DFT results

ordered Si0.5Ge0.5 (space group P-6m2, No. 187) (+1% (0001) biaxial strain, out-of-plane dimension fixed) was studied in HSE06, where its calculated band gap Eg equals 0.98 eV. Experimentally, Si0.5Ge0.5 (alloy, amorphous) has an optical gap of 1.43 eV (film, hydrogenated a-Si,Ge:H, about 50 at.% Ge, magnetron sputtered, Tauc plot). UAc2Sr3N6 (space group C2/m, No. 12) was studied in r2SCAN, where its CBM effective mass equals 2.70 m₀. Within PBEsol+DMFT, Rh5Ca (space group P6/mmm, No. 191) is found to have a largest screened d-shell local moment in the paramagnetic phase of 0.207 μ_B, a largest instantaneous d-electron local moment of 1.274 μ_B and a mass enhancement m*/m of 1.293. Within PBEsol, Al2CuNiCo2Zr2 (space group R3m, No. 160) is found to have a ρ of 7.13 g/cm³, a decomposition energy ΔEd (compound minus competing phases) of 53 meV atom⁻¹ and a DOS(EF) of 0.76 per eV per atom. A substitutional N impurity at the S site (N_S) in HfBa2Se2S2 (space group I4/mmm, No. 139) was studied in r²SCAN+rVV10 with HSE06 band edges (remark: further charges may be stable), where its (0/1−) charge transition level above the VBM equals 0.61 eV and its (0/1−) charge transition level below the CBM equals 0.80 eV. Within HSE06, Fe2Na3O6 (space group C2, No. 5) is found to have a largest sphere-integrated Fe moment magnitude of 3.33 μ_B. Within r2SCAN, Nb3ZnH (space group P42/mmc) (remark: the magnetic order is undecided) is found to have a site magnetic moment (max.) of 0.05 μ_B, a volume magnetization μ0M of 0.05 T, an absolute value of the spin polarization at EF of 1 % and an E(lowest non-FM order) − E(FM) of 0.0 meV per magnetic atom. Within r2SCAN, KRhF6 (space group R-3) is found to have a largest local magnetic moment (spin contribution) of 1.115 μ_B. Within PBEsol, SrO3 (space group Aea2, No. 41) (+3% shear deformation between [100] and [010]) is found to have a lowest zone-center optical phonon frequency (negative if imaginary) of 58.17 1/cm, a mean electronic dielectric constant ε∞ of 3.105 and a directionally averaged long-wavelength refractive index of 1.762. CuMgRhF6 (space group P42nm) (at 300 K) was studied in r2SCAN, where its third- to second-order force ratio F3/F2 in percent at classical thermal displacements equals 21, its Γ_4ph as a percentage of Γ_total for heat-carrying phonons equals 10 and its percentage contribution of tunneling to thermal conductivity equals 17. Ag2FeGaO4 (space group P-3m1) (at 600 K) was studied in r²SCAN+U, where its lattice contribution to the thermal conductivity equals 9.3 W/mK, its isotopically pure κph equals 9.4 W/mK, its lattice thermal conductivity at a grain size of 100 nm equals 7.0 W/mK, its thermal diffusivity of the lattice equals 2.9 mm²/s, its volumetric heat capacity at constant volume equals 3.19 MJ/(m³ K) and its mode-heat-capacity-weighted average anharmonic linewidth as a percentage of frequency equals 3.9. calcium fluorotitanate (CaTiF6) (space group Fm-3m, No. 225) (under uniaxial strain of +1% in the [110] direction) was studied in HSE06, where its calculated band gap Eg equals 7.06 eV.